With DFT-r2SCAN, we obtain for BaSc₂Si₃O₁₀ in P2₁/m, #11 (for T = 300 K) a phonon thermal conductivity of 4.2 W m⁻¹ K⁻¹, a κL (isotopically pure) of 4.2 W m⁻¹ K⁻¹, a lattice thermal conductivity at a crystallite size of 100 nm of 3.0 W m⁻¹ K⁻¹, a lattice contribution to the thermal diffusivity of 1.9 mm²/s, a constant-volume heat capacity of 2.25 MJ/(m³ K) and a heat-capacity-weighted relative anharmonic linewidth (% of phonon frequency) of 1.6.
With r2SCAN+U, we obtain for the (221̄) facet of mercury(I) tungstate (Hg₂WO₄) in C2/c, #15 an E_surf of 0.31 J/m^2.
With r2SCAN with HSE06 band edges, we obtain for the magnesium vacancy in magnesium carbodiimide (MgCN₂) in P6₃/mmc, #194 (remark: further charges may be stable) a (-2/-1) defect level above the top of the valence band of 1.70 eV and a (-2/-1) defect level below the bottom of the conduction band of 3.27 eV.
Calculations on Hg₃UTe₂Cl₆ in P2₁/c, #14 with r2SCAN+rVV10 yield a closest U–Cl contact distance of 2.62 Å and a closest Hg–Te contact distance of 2.69 Å.